Calculated properties

Calculations on monoclinic NiPS3 (space group C2/m) with rVV10 yield a conventional cell volume (20 atoms) of 377.0 Å³. With PET-MAD-S 1.6 (machine-learned potential), we obtain for monoclinic Cu3GaO6Sc2 (space group C2/m) a conventional cell volume of 291.1 Å³ and a number of atoms in the cell of 24. With PBEsol, we obtain for GeSi5C6 (space group P3m1) a conventional cell volume (12 atoms) of 127.2 Å³. Calculations on Ge6TeSe3S2 (space group P1) with SevenNet-l3i5 (machine-learned potential) yield a conventional cell volume (Z = 1) of 292.4 Å³. Calculations on tetragonal AgCoCu4 (space group P4mm) with EAM (force field) yield a conventional cell volume (6 atoms) of 77.31 Å³. With PBEsol, we obtain for YScGaN3 (space group Imm2) a conventional cell volume (Z = 2) of 141.5 Å³. With PBE+D3(BJ), we obtain for rhombohedral Ca2N (space group R-3m) a conventional cell volume (hexagonal axes) of 206.3 Å³ and a number of atoms in the cell of 9. Calculations on Na3Y(CO3)3 (space group Ama2) with r²SCAN+rVV10 yield a conventional cell volume of 743.0 Å³ and a number of atoms in the cell of 64. Calculations on Sc2InGa3N6 (space group P-3m1) with r²SCAN yield a conventional cell volume (Z = 1) of 127.6 Å³. Calculations on hexagonal AlC6Ta8Ti (space group P-6m2) with PBEsol yield a conventional cell volume (16 atoms) of 204.4 Å³. With r²SCAN+rVV10, we obtain for rhombohedral CdMoTe2 (space group R-3m) a conventional cell volume (hexagonal axes) of 613.2 Å³ and a number of formula units Z of 6. With PBEsol, we obtain for Pb3HgSeTe3 (space group R3m) a conventional cell volume (hexagonal axes) of 967.4 Å³ and a number of atoms in the cell of 24. Calculations on P-phase NaNbO3 (space group Pbcm) with rVV10 yield a conventional cell volume (40 atoms) of 487.2 Å³. Calculations on monoclinic HfO8Si2Zr (space group P2) with PBEsol yield a conventional cell volume of 133.3 Å³, a number of formula units Z of 1 and a volume per atom of 11.11 Å³. With r²SCAN, we obtain for orthorhombic BaGa3Mg2 (space group Cmcm) a conventional cell volume (24 atoms) of 586.1 Å³. Calculations on monoclinic Cu5Pt7 (space group C2/m) with MEAM (force field) yield a conventional cell volume (Z = 2) of 333.9 Å³ and a volume per atom of 13.91 Å³. With r²SCAN+U, we obtain for Cu2NiCl6 (space group C2/m) a conventional cell volume of 402.7 Å³ and a number of formula units Z of 2. Calculations on tetragonal AsIn3Sb2 (space group I-4m2) with PBEsol yield a conventional cell volume of 389.5 Å³ and a number of atoms in the cell of 12. Calculations on pyrite IrO2 with r²SCAN yield a conventional cell volume (12 atoms) of 117.8 Å³. Calculations on Mg4Rh3PtGa (space group I4mm) with r²SCAN yield a conventional cell volume of 274.5 Å³ and a number of atoms in the cell of 18. With r²SCAN, we obtain for orthorhombic Fe2GaNd6 (space group Immm) a conventional cell volume of 1007 Å³ and a number of formula units Z of 4. With HISS, we obtain for tetragonal AlCuRh2 (space group P4mm) a conventional cell volume of 51.67 Å³, a number of atoms in the cell of 4 and a volume per atom of 12.92 Å³. Calculations on zircon-type ScPO4 (space group I41/amd) with r²SCAN yield a conventional cell volume (Z = 4) of 251.8 Å³. Calculations on monoclinic Bi2O8Se2 (space group P21/c) with HSE06+D3 yield a conventional cell volume (Z = 4) of 681.6 Å³.